DFT results

Formula & Space group & Theory & Remark & Result \\
\hline
Ca$_{2}$Mg$_{5}$Au$_{3}$ & Cmc2$_{1}$ & r²SCAN & - & unit-cell volume 899.2 Å³; number of atoms in the cell 40 \\
C$_{13}$H$_{10}$BrN$_{3}$O$_{3}$ & P-1 & r²SCAN+rVV10 & - & unit-cell volume 588.0 Å³; number of atoms in the cell 60 \\
MgTl$_{2}$SiSe$_{4}$ & I-42m & AM05 & - & unit-cell volume (Z = 2) 430.4 Å³ \\
Ti2IrGe5 & C222 & rSCAN & - & unit-cell volume 249.0 Å³; number of atoms in the cell 16 \\
SrBi$_{2}$S$_{4}$ & Cmcm & r²SCAN & - & unit-cell volume (28 atoms) 738.3 Å³ \\
B$_{6}$P$_{5}$N & Cm & GFN1-xTB (tight binding) & - & unit-cell volume 259.0 Å³; number of formula units Z 2 \\
BaSi$_{2}$ & P6/mmm & MS-B86bl & - & unit-cell volume (3 atoms) 74.85 Å³ \\
V$_{3}$CrPt$_{4}$ & I4/mmm & PBEsol & doubtful & unit-cell volume 218.7 Å³; number of formula units Z 2; volume per atom 13.67 Å³ \\